Computed values

r2SCAN+rVV10 predicts that monoclinic MnTa₂Se₂S₄ [Cc] has a magnetization M of 0.0 μB/atom. DFT (r2SCAN) predicts that tetragonal MgHfN₂ [I4₁/amd] has a magnetization M of 0.0 μB/atom. DFT (r2SCAN) gives tetragonal Pt₃Sb [I4/mmm] a magnetization M of 0.0 μB/atom. DFT-PBEsol predicts that trigonal CaZn₂Si₄As₆ [P312] has a magnetization M of 0.0 μB/atom. DFT (r2SCAN) predicts that Ir3Si2 [P-3m1] has a magnetization M of 0.0 μB/atom. r2SCAN+rVV10 gives monoclinic Rb₂NpPu₂Se₆ [C2/m] a magnetization M of 1.2 μB/atom. DFT (r2SCAN) predicts that hexagonal Fe₅O₄S [P6₃/mmc] has a magnetization M of 0.0 μB/atom. r2SCAN+rVV10 gives monoclinic Sr₈P₂N₃ [C2/m] a magnetization M of 0.1 μB/atom. DFT (r2SCAN) gives monoclinic TiNi₈Ga₃ [Pm] a magnetization M of 0.0 μB/atom. DFT (r2SCAN) predicts that La2Fe2Ge2N [C2/m] has a magnetization M of 0.0 μB/atom. DFT (r2SCAN) gives cubic MoCr₃N [Pm3̄m] a magnetization M of 0.0 μB/atom. r2SCAN+rVV10 gives Tl2Au2PuSe4 [C2/m] a magnetization M of 0.0 μB/atom. hybrid DFT (HSE06) gives hexagonal BaMoSe₃ [P6₃/mmc] (under 2 GPa) a magnetization M of 0.3 μB/atom. DFT (r2SCAN) predicts that orthorhombic La₃Mn₂Sn₇ [Cmmm] has a magnetization M of 0.0 μB/atom. r2SCAN+SOC gives orthorhombic ordered Fe₂Sb₀.₅As₀.₅ [Imma] a magnetization M of 1.8 μB/atom. r2SCAN+U predicts that orthorhombic MgMnScO₄ [P2₁2₁2₁] (remark: the magnetic order is undecided) has a magnetization M of 0.6 μB/atom. DFT (r2SCAN) predicts that tetragonal CaZn₃S₄ [I4̄2m] has a magnetization M of 0.0 μB/atom. hybrid DFT (HSE06) gives La2TiTe [R-3m] (on the lattice of La2IrTe) a magnetization M of 0.6 μB/atom. DFT (r2SCAN) predicts that orthorhombic Ti₃WMo₂B₄ [Amm2] has a magnetization M of 0.0 μB/atom. r2SCAN+U+rVV10 predicts that cubic Fr₂NaMoI₆ [Fm3̄m] has a magnetization M of 0.0 μB/atom. DFT-PBEsol gives tetragonal GeO₂ (germanium oxide) [I4/m] a magnetization M of 0.0 μB/atom. DFT (r2SCAN) gives BaCr2AsO10 [P-1] a magnetization M of 0.0 μB/atom. r2SCAN+U predicts that trigonal Li₄V₂F₉ [P3̄c1] has a magnetization M of 0.3 μB/atom. DFT (r2SCAN) predicts that monoclinic Fe₉Al₂In₁₀ [C2] has a magnetization M of 1.0 μB/atom. r2SCAN+U gives rhombohedral FeVF₆ [R3̄] a magnetization M of 0.4 μB/atom. B3PW91 gives monoclinic Gd₃CsNa₂S₆ [C2/m] a magnetization M of 1.8 μB/atom. r2SCANh gives tetragonal Mg₈Zn₇SnSi₁₆As₃₂ [I4̄] a magnetization M of 0.0 μB/atom. DFT (r2SCAN) gives AlPO4 [P21] a magnetization M of 0.0 μB/atom. DFT-PBEsol predicts that GdAs [Fm-3m] has a magnetization M of 3.5 μB/atom. r2SCAN+rVV10 gives orthorhombic MgSi₂Se₅ [Cmcm] a magnetization M of 0.0 μB/atom. SCAN0 gives CuV2O6 [P-1] a magnetization M of 0.1 μB/atom. r2SCAN+rVV10 gives La8Sb3P3 [C2] a magnetization M of 0.0 μB/atom.